Computed values

formula, space group, case, functional, remark, magnetic moment per atom [μB/atom]
CrCuS3Sr, Cmcm, 120° spiral magnetic order, PBEsol+U, -, 0.00
BaMnO3 (barium manganite), P63mc, -, r2SCAN+U, in its own antiferromagnetic order, 0.00
MgCoFe4O8, R3m, -, r2SCAN+U, -, 0.50
Pb26NiS27, R3m, -, r2SCANh, the magnetic order is undecided, 0.04